DFT results

At the HSE06 level, CuYGe (P6_3mc) (in the unit cell of CuYSn) shows a frequency of the lowest Γ-point optical mode (negative values denote imaginary frequencies) of 76.34 cm⁻¹.

At the HSE06 level, Cd3Se2S (Cmc2_1) shows a calculated minimum direct energy gap of 1.75 eV and a calculated band gap with SOC of 1.64 eV.

According to vdW-DF-cx, ZnBr2 (I4_1/acd) has an E_form of -0.85 eV/atom. When ZnBr2 (I41/acd) is measured, the formation enthalpy is -328.7 kJ/mol (298 K).

According to r²SCAN+U, NaTl2CuF8 (P-1) has a mean atoms-in-molecules (AIM) basin volume for Na of 8.3 Å3, a mean atoms-in-molecules (AIM) basin volume for Tl of 16.7 Å3, a mean atoms-in-molecules (AIM) basin volume for Cu of 10.8 Å3 and a mean atoms-in-molecules (AIM) basin volume for F of 14.1 Å3.

According to r2SCAN, BaPdAl9 (P6_3/mmc) has a volume-normalized absorption cross section of a small nanosphere in water (400–700 nm) of 8.4 μm²/μm³ and a volume-normalized absorption cross section of a small nanosphere in water (700–1350 nm) of 2.9 μm²/μm³.

According to HSE06, of the electrons alone, at long wavelengths, Na2MgSi3O8 (P2_1) has a birefringence magnitude of 0.013 and a real part of the refractive index of 1.512.

According to r²SCAN+U+rVV10, NiCo5O12 (P-1) (evaluated at temperature T = 300 K) has a κL of 140 W m⁻¹ K⁻¹, a lattice thermal conductivity κ_pure of isotopically pure material of 140 W m⁻¹ K⁻¹, a lattice thermal conductivity κL for 100 nm grains of 61 W m⁻¹ K⁻¹, a phonon thermal diffusivity of 48 mm²/s, an isochoric heat capacity per unit volume of 2.82 MJ/(m³ K) and an anharmonic phonon linewidth as a percentage of phonon frequency (weighted by heat capacity) of 0.27.

At the r2SCAN level, RbPu2O7 (Imma) shows an E_form of -2.41 eV/atom.